Calculated properties

formula  symmetry  functional  energy above the ground-state hull [meV/atom]  cohesive energy Ec [eV atom⁻¹]  D_calc [g/cm3]
Cs2RuBr5Cl  I4mm  r2SCAN+rVV10  3  3.17  4.57